Calculated properties

## monoclinic Ba2LiNaBr6 (space group No. 14)
r²SCAN+rVV10 results
unit-cell volume: 599.6 Å³
number of formula units Z: 2

## trigonal Ti2S3Se (space group No. 156)
DFT-LDA results
volume of the unit cell (6 atoms): 111.0 Å³

## tetragonal HfAl2CaO6 (space group No. 123)
GGA-PBEsol results
cell volume V: 96.52 Å³
number of formula units Z: 1
volume per atom: 9.652 Å³

## cubic Ga4Sb3P (space group No. 215)
HSE results
unit cell volume: 212.5 Å³
number of atoms in the cell: 8

## trigonal Hf2As2S (space group No. 164)
GGA-PBE results
cell volume V: 121.6 Å³
number of atoms in the cell: 5

## monoclinic Ti3SrBa2O9 (space group No. 6)
GGA-PBEsol results
volume of the conventional unit cell: 185.7 Å³
number of atoms in the cell: 15
volume per atom: 12.38 Å³

## Ba2PdS (space group Imma)
GGA-PBEsol results
cell volume V (Z = 8): 1030 Å³

## tetragonal Al4TlRh5 (space group No. 123)
r²SCAN+SOC results
unit cell volume: 141.2 Å³
number of formula units Z: 1

## CdZn25OS25 (space group R3)
HSE results
conventional cell volume (hexagonal axes): 3084 Å³
number of atoms in the cell: 156

## tetragonal CoMnSi (space group No. 129)
r²SCAN results
conventional cell volume (Z = 2): 76.32 Å³
volume per atom: 12.72 Å³

## tetragonal AgCu2Y3 (space group No. 123)
GGA-PBEsol results
unit cell volume: 126.2 Å³
number of atoms in the cell: 6

## tetragonal NiCo5Fe2 (space group No. 139)
HSE results
unit cell volume (Z = 2): 187.8 Å³

## orthorhombic LiBO2 (space group No. 62)
r²SCAN+rVV10 results
unit-cell volume: 150.7 Å³
number of atoms in the cell: 16

## orthorhombic Na3Yb2B3O9 (space group No. 38)
r²SCAN results
unit-cell volume (Z = 2): 366.5 Å³

## B2 TiOs (space group Pm-3m)
optB88-vdW results
unit cell volume: 29.54 Å³
number of formula units Z: 1

## Gd2Sn2O7 (space group Fd-3m)
GGA-PBE results
cell volume: 1185 Å³
number of atoms in the cell: 88